First-principles data

Task: estimate the PBEsol result for Y$_{3}$Ni$_{3}$Sb$_{4}$ (space group No. 220).
Answer: net spin moment 0.00 μ_B/atom

Task: estimate the r²SCAN+rVV10 result for PdTe$_{2}$ (0001) (P$\bar{3}$m1) on SrAs (10$\bar{1}$0) (P$\bar{6}$2m).
Answer: minimum interfacial distance 2.78 Å and interface dipole barrier 2.09 eV

Q: What does LAK give for Si2GeC (space group P-4m2)?
A: The cell volume per atom is 15.6 Å3/atom.

Task: estimate the HSE06+D3 result for a 2D sheet of WMo$_{2}$Se$_{3}$Te$_{3}$ (space group No. 8) (1-layer-thick film).
Answer: energy of cleavage 0.34 J m⁻²

Task: estimate the r2SCAN result for Ca$_{2}$IrCuGa (space group No. 44).
Answer: heat of formation -0.49 eV per atom

Q: What does r²SCAN+rVV10 with HSE06 band edges give for the MgBr$_{2}$ (0001) (P$\bar{3}$m1)/InGaSb$_{2}$ (100) (P$\bar{4}$m2) [zincblende (110)] heterojunction?
A: The valence band offset E$_{v}$(film) − E$_{v}$(substrate) is -3.47 eV and the conduction band offset E$_{c}$(film) − E$_{c}$(substrate) is 1.88 eV.

Q: What does PBEsol give for a (11$\bar{2}$0) slab of BaPdP (approximately 8 Å thick, indexed in the unit cell of the ordered structure)?
A: The density of states N(E) averaged over approximately E$_{F}$ ± 0.2 eV is 0.782 states/eV per atom.

Task: estimate the r2SCAN result for AuCuGa$_{2}$O$_{4}$ (space group No. 187).
Answer: mass density 8.402 g/cc, mean NN distance 1.949 Å, unit-cell parameter a 2.986 Å, c 11.88 Å and avg. NN distance at the Au site (2 neighbors) 2.095 Å

Q: What does PBEsol+DMFT at 600 K with a fixed double counting give for ordered LaCoGe$_{0.5}$Si$_{0.5}$ (space group No. 99) (double counting: fixed, kelvin: 600)?
A: The magnetic-ion share of the DMFT DOS at the gap edge where that share is smaller (0 if gapless or if a wide band sets the gap) is 0.00 %.

Task: estimate the r2SCAN result for Ag$_{2}$AuV$_{3}$S$_{6}$ (space group No. 189) (remark: The state that began with all its spins parallel has lost its moments, and lies 14 meV per spin above this order in r2SCAN, which is far less than parallel spins do in the model. So its spins don't follow the model, and none of these values can be relied on).
Answer: Curie–Weiss temperature -1160 K

Task: estimate the r²SCAN+SOC result for Li$_{2}$GeBr$_{4}$ (space group No. 43).
Answer: spin-splitting energy ΔE (VB) 11 meV and conduction-band spin splitting Δ$_{c}$ 78 meV

Q: What does r²SCAN+rVV10 give for CdGeAs$_{2}$ (110) (I$\bar{4}$2d) on MgSiAs$_{2}$ (110) (I$\bar{4}$2d)?
A: The interfacial separation energy per unit area is 0.95 J m⁻², the minimum distance across the interface is 2.35 Å and the interface dipole potential step is 0.12 eV.

Q: What does optB88-vdW give for AuNi$_{2}$In (space group No. 119)?
A: The heat of formation is -0.04 eV per atom.

Q: What does r2SCAN give for Y5ZrN6 (space group C2/m)?
A: The bulk modulus B$_{0}$ is 185 GPa.

Q: What does r2SCAN give for Y2MgIr4Sn3 (space group P-4m2)?
A: The lightness (L*) is 76, the colour parameter a* is -3, the yellowness (b*) is 2 and the chroma C* is 4.

Task: estimate the r²SCAN+rVV10 result for In$_{7}$Bi$_{3}$ (space group No. 65).
Answer: average Bader volume per In atom 26.5 Å³ and average Bader volume per Bi atom 32.3 Å³

Task: estimate the r²SCAN+rVV10 shifted to the HSE06 gap result for K$_{2}$NaI$_{3}$ (space group No. 71).
Answer: refractive index for 589 nm light polarised parallel to the a-axis 1.80, index of refraction along b at a wavelength of 589 nm 1.80 and c-axis refractive index at 589 nm 1.81

Q: What does r²SCAN with HSE06 band edges give for an O vacancy (VO) in HfOS (space group No. 198) (remark: further charges may be stable)?
A: The ε(+2/+1) − E$_{v}$ is 1.89 eV, the E$_{c}$ − ε(+2/+1) is 2.12 eV, the ε(+1/0) − E$_{v}$ is 2.39 eV and the E$_{c}$ − ε(+1/0) is 1.62 eV.

Q: What does r²SCAN with HSE06 band edges give for S on the B site (SB) in chalcopyrite CuBS$_{2}$ (at the allowed chemical potentials that minimize its formation energy)?
A: The ΔE$_{f}$(q = -1) with the Fermi energy at the VBM is 5.35 eV, the ΔE$_{f}$(q = -2) with the Fermi energy at the VBM is 7.38 eV and the ΔE$_{f}$(q = -3) with the Fermi energy at the VBM is 9.91 eV.

Task: estimate the r²SCAN+U result for PbCuF4 (space group I4/mcm).
Answer: d$_{NN}$(Cu–F) 1.90 Å and d$_{NN}$(Pb–F) 2.54 Å

Q: What does r2SCAN give for Mg2Zn3S3Te2 (space group R3m)?
A: The lowest ω$_{opt}$(Γ) (< 0 if imaginary) is 30.95 cm-1, the lattice thermal conductivity at 300 K, averaged over x, y and z is 6.050 W m-1 K-1, the κ$_{L}$ perpendicular to c at 300 K is 7.208 W m-1 K-1 and the orientation-averaged phonon thermal conductivity at 300 K for isotopically pure material is 6.274 W m-1 K-1.

Task: estimate the r²SCAN with HSE06 band edges result for a Fe vacancy (VFe) in MoFe$_{2}$P$_{12}$ (space group No. 60) (at the allowed chemical potentials that minimize its formation energy) (remark: further charges may be stable).
Answer: ΔE$_{f}$(q = 0) with the Fermi energy at the VBM 3.21 eV, ΔE$_{f}$(q = -1) with the Fermi energy at the VBM 3.35 eV and ΔE$_{f}$(q = -2) with the Fermi energy at the VBM 4.17 eV

Task: estimate the LDA result for Ni$_{4}$AgAl$_{5}$(110) surface (space group No. 123) (film thickness 8.1 Å) (remark: doubtful: it includes the strain energy of another functional's geometry).
Answer: surface energy 1.74 J m⁻²

Task: estimate the r2SCAN result for BiScF$_{6}$ (space group No. 148).
Answer: energy separation between the two highest valence bands 1.61 eV